Within G0W0's levels and their symmetry (from r²SCAN, with HSE06's spin-orbit coupling), cubic Mg3SnO [Pm-3m] (start: r²SCAN) is found to have a margin of the class by G0W0 of 0.62 eV and an inversion energy by G0W0 (negative if inverted) of -0.62 eV.